Simulation summary

At the r2SCAN+U level, Ce2Br5Cl (space group Pm) shows a mean Bader atomic volume of cerium of 20.0 Å^3, a mean Bader atomic volume of bromine of 33.2 Å^3 and a mean Bader atomic volume of chlorine of 28.0 Å^3.

According to r²SCAN, a (110) slab of L12 Fe3Ge (outermost layer half a layer of Fe, subsurface FeGe) has a sphere-integrated magnetic moment of the topmost iron atoms of 2.95 μ_B.

According to GGA-PBEsol, ScTlF6 (space group R-3) has a conduction-band effective mass of 0.88 m₀.

At the r²SCAN level, Cu2Ni3Zn2 (space group C2/m) shows a net magnetic moment μ of 0.11 μB/atom.

At the r²SCAN level, afwillite (Ca3Si2O6(OH)2·2H2O) shows a minimum H–O interatomic distance of 0.98 Å, a minimum Si–O interatomic distance of 1.61 Å and a minimum Ca–O interatomic distance of 2.31 Å.

At the r2SCAN+rVV10 level, hexagonal Ru(0001)/hexagonal Cr2AlC(0001) shows a work of separation W_sep of 5.62 J/m², a shortest distance across the interface of 2.30 Å and a work function difference (Ru minus Cr2AlC) of 0.40 eV.

According to PBEsol on HSE06 bands + SOC, p-type conduction in 2H-S2Sn (space group P-3m1) has a phonon cutoff energy of 43 meV.

At the PET-OMat-S (machine-learned potential) level, ZrAsP (space group P4/nmm) shows a minimum optical phonon frequency ω_min at the Γ point (imaginary modes negative) of 76.24 cm^-1.